Compound, Space group, Functional, Remark, d ln μ/d ln V of the magnetic moment μ, Bulk modulus under hydrostatic loading [GPa]
orthorhombic Hf-Fe-Ir compound Hf4Fe3Ir, Pmmm, r²SCAN, -, 2.35, 172
Mn2Pd4GaSb, R-3m, r²SCAN, -, 0.30, 135
tetragonal Zr-Cu-Zn compound Zr3Cu2Zn, P4/mmm, r²SCAN, -, 3.34, 118
tetragonal strontium lanthanum manganese oxide SrLa2Mn2O7, I4/mmm, r2SCAN+U, -, 0.26, 157
MoCrAs4, Cm, r²SCAN, -, 2.16, 109
tetragonal barium vanadium arsenide BaV2As2, I4/mmm, r²SCAN, -, 1.75, 61.0
Fe5Co2, C2/m, r²SCAN, -, 0.44, 194
Sr2CoRhIn4, Amm2, r²SCAN, -, 0.65, 45.3
triclinic CoO2F4, P-1, r2SCAN+U+rVV10, -, 0.15, 11.6
monoclinic niobium cobalt phosphide Nb2CoP, P21/m, r²SCAN, -, 3.36, 224
DyCo4B4, P42/nmc, r²SCAN, 4f moments left out, 2.50, 236
tetragonal Mn-Ni-Cu compound Mn3Ni12Cu, P4/mmm, r²SCAN, -, 0.43, 197